Computed values

| crystal | space group | theory | remark | ratio of bulk to shear moduli (K/G) | longitudinal sound velocity vL [km/s] | speed of sound (transverse waves) [km/s] | mean sound velocity vm [km/s] | θD [K] | glass limit of κ_lat [W m⁻¹ K⁻¹] |
|---|---|---|---|---|---|---|---|---|---|
| Mg4Ag3Zn | R-3m | r2SCAN | metallic, and in good metals electrons carry most of the heat | 2.20 | 4.37 | 2.32 | 2.60 | 296 | 0.73 |
| Sr6CuBi2 | P-62m | r²SCAN+rVV10 | metallic, and in good metals electrons carry most of the heat | 1.59 | 3.16 | 1.85 | 2.05 | 183 | 0.34 |
| Ba8Ge2P | C2/m | r2SCAN | metallic, and in good metals electrons carry most of the heat | 1.53 | 2.58 | 1.52 | 1.69 | 144 | 0.26 |
| InTiTaO6 | P-31c | r2SCAN | - | 2.11 | 6.59 | 3.55 | 3.96 | 521 | 1.5 |
| RbGa3(SeO3)2F6 | P6_3mc | r2SCAN | - | 1.55 | 4.20 | 2.47 | 2.74 | 334 | 0.85 |
| SrLaAu2 | Amm2 | r2SCAN | metallic, and in good metals electrons carry most of the heat | 2.91 | 2.98 | 1.45 | 1.62 | 159 | 0.35 |
| TiCoIr6 | P4/mmm | r2SCAN | metallic, and in good metals electrons carry most of the heat | 1.80 | 5.45 | 3.08 | 3.42 | 423 | 1.1 |
| cubic Cr3B7O13Cl | - | r²SCAN+U | - | 1.67 | 9.31 | 5.37 | 5.97 | 846 | 2.5 |
| ErH3 | P-3c1 | r2SCAN | - | 1.41 | 4.69 | 2.83 | 3.13 | 447 | 1.3 |
| BaMg4Au | Pmma | r2SCAN | metallic, and in good metals electrons carry most of the heat | 1.94 | 3.53 | 1.95 | 2.18 | 215 | 0.46 |
| Al2Te2BrCl | Cm | r²SCAN+rVV10 | - | 1.71 | 2.57 | 1.48 | 1.64 | 154 | 0.31 |
| Sc4Ag3Sn | P4/mmm | r2SCAN | metallic, and in good metals electrons carry most of the heat | 2.49 | 4.60 | 2.35 | 2.63 | 286 | 0.69 |
| CsErZnSe3 | Cmcm | r²SCAN+rVV10 | - | 1.50 | 3.17 | 1.88 | 2.08 | 202 | 0.41 |
| Ca3Ta2O8 | C2/c | r2SCAN | - | 2.79 | 5.41 | 2.67 | 2.99 | 370 | 1.0 |
| AgBiP2S6 | P-1 | r²SCAN+rVV10 | - | 1.63 | 3.46 | 2.01 | 2.23 | 238 | 0.53 |
| Fe2Mo2O7(SeO3)2·H2O | C2/c | r²SCAN+U | - | 1.73 | 4.56 | 2.61 | 2.90 | 373 | 1.0 |
| C13H16Br2Zr | P-1 | r²SCAN+rVV10 | - | 1.94 | 2.94 | 1.63 | 1.81 | 245 | 0.71 |
| LaZr9O20 | P1 | r2SCAN | - | 2.74 | 7.07 | 3.50 | 3.93 | 513 | 1.5 |
| SrPdPtAl5 | Imm2 | r2SCAN | metallic, and in good metals electrons carry most of the heat | 1.69 | 5.17 | 2.98 | 3.30 | 369 | 0.87 |
| TiFeCoGa | F-43m | r2SCAN | - | 1.56 | 7.01 | 4.12 | 4.57 | 595 | 1.6 |
| Engel's salt (KMgH9C2O10) | - | r2SCAN | - | 1.99 | 5.50 | 3.02 | 3.36 | 480 | 1.5 |
| Mo12Ge3Si | Pmmm | r2SCAN | metallic, and in good metals electrons carry most of the heat | 1.95 | 6.66 | 3.68 | 4.10 | 495 | 1.3 |